First-principles data

tetragonal barium strontium chromium oxide BaSr<sub>2</sub>CrO<sub>5</sub> in I4/mcm, No. 140; r²SCAN+U and HSE06; static k value: 21.8